According to LDA, Pt3TeSe5 in R3 has a conventional cell volume (hexagonal axes) of 550.0 Å³ and a number of atoms in the cell of 27.

At the HISS level, D022 HfAl3 in I4/mmm shows a unit cell volume of 136.3 Å³ and a number of formula units Z of 2.

According to PBEsol, trigonal Cl6 Pb1 Tl2 in P-3m1 has a unit cell volume of 256.1 Å³ and a number of formula units Z of 1.

At the r2SCAN level, tetragonal La2 Mn1 Na1 S5 in I4/mcm shows a unit cell volume (36 atoms) of 868.3 Å³.

According to PBE, hexagonal Co1 Cu1 Hg4 in P6222 has a volume of the conventional unit cell of 353.7 Å³ and a number of atoms in the cell of 18.

According to PBEsol, Ti4FeSb2 in I4/mcm has a volume of the unit cell (28 atoms) of 499.8 Å³ and a volume per atom of 17.85 Å³.

According to PBE, monoclinic Ge3 Si4 in C2/m has a cell volume of 278.1 Å³, a number of formula units Z of 2 and a volume per atom of 19.87 Å³.

According to r2SCAN+U, BaY2CoO5 in Pnma has a unit cell volume of 497.5 Å³ and a number of atoms in the cell of 36.